Calculated properties

* tantalum iridium boride (TaIr2B2) (Cc): DFT-r2SCAN volume of the unit cell 229.8 Å³, number of atoms in the cell 20
* Ta2NbAu intermetallic (P4/mmm): DFT-r2SCAN volume of the unit cell 70.99 Å³, number of formula units Z 1, volume per atom 17.75 Å³
* Fe5Ga intermetallic (P4/mmm): MS1 volume of the unit cell 70.68 Å³, number of formula units Z 1
* Cu2ClBr (Amm2): AM05 volume of the unit cell 139.8 Å³, number of formula units Z 2, volume per atom 17.47 Å³
* Pd5Au intermetallic (P4/mmm): DFT-PBEsol volume of the unit cell (6 atoms) 89.71 Å³
* AlIn intermetallic (P4/mmm): DFT-r2SCAN volume of the unit cell 42.39 Å³, number of formula units Z 1
* lead hafnium oxide (PbHfO3) (Cmcm): r2SCAN+rVV10 volume of the unit cell 279.6 Å³, number of atoms in the cell 20, volume per atom 13.98 Å³
* Mg2HgCdSe4 (I-42m): r2SCAN+rVV10 volume of the unit cell 436.3 Å³, number of formula units Z 2
* tantalum tungsten nitride (TaW2N3) (P-62c): MACE-MPA-0 (machine-learned potential) volume of the unit cell (Z = 2) 121.8 Å³
* TiO2 (P-3m1): r2SCAN+D3(BJ) volume of the unit cell (3 atoms) 34.53 Å³
* titanium nickel germanide (TiNiGe) (P-62m): DFT-r2SCAN volume of the unit cell (9 atoms) 123.3 Å³
* lanthanum tantalum niobium nitride (La2TaNbN5) (Cmc21): DFT-r2SCAN volume of the unit cell 505.1 Å³, number of atoms in the cell 36, volume per atom 14.03 Å³
* lanthanum tantalum oxide (LaTa7O19) (P-6c2): DFT-r2SCAN volume of the unit cell (Z = 2) 676.1 Å³, volume per atom 12.52 Å³
* delafossite PtCoO2: vdW-DF-C09 volume of the unit cell (hexagonal axes) 122.2 Å³, number of formula units Z 3
* ordered Ba0.8Ca0.2O (I4/m): rSCAN volume of the unit cell 393.3 Å³, number of atoms in the cell 20, volume per atom 19.67 Å³
* Be2SnGeSb4 (I-4): DFT-PBEsol volume of the unit cell 421.6 Å³, number of formula units Z 2, volume per atom 26.35 Å³